Crystal, Symmetry, Theory, Smallest supercell area lattice-matched to diamond(001) within 2% [Å²], Misfit strain for the best simple match to diamond(001) [%]
ZrRhGe, #62, r2SCAN, 152, 10.9